## Rb2H2S in I4/mmm, No. 139
DFT (LDA) results
conventional cell volume (10 atoms): 210.2 Å³
volume per atom: 21.02 Å³

## Sb2Al2N3P in P3m1, No. 156
r²SCAN+SOC results
cell volume: 123.8 Å³
number of atoms in the cell: 8
volume per atom: 15.48 Å³

## Co7NiSi16 in Fm-3m, No. 225
DFT-PBEsol results
volume of the unit cell (96 atoms): 1203 Å³

## Ta2P2TeSe in C2
DFT-r2SCAN results
unit cell volume: 225.2 Å³
number of atoms in the cell: 12